[r2SCAN meta-GGA] GeSi3Ti2 in Amm2, (001) slab (remark: on the Si side of (001), nearest to Si): barrier to splitting adsorbed H2O in r2SCAN = 0.82 eV, barrier to splitting gaseous H2O in r2SCAN = 0.45 eV, transition-state energy for splitting H2O in r2SCAN = 0.45 eV